| Crystal | Space group | Theory | Real part of the relative permittivity at 633 nm | Imaginary relative permittivity (2nk) at 633 nm |
|---|---|---|---|---|
| Y2IrSi3 | Fmmm | r²SCAN | 8.0 | 17 |
| LiTl | Cmce | r²SCAN | -17 | 21 |